formula & symmetry & functional & spin wave (SW) bandwidth W_SW [meV] \\
\hline
Ba3LaFe2O9 & P-3m1, trigonal & DFT (r2SCAN) & 114 \\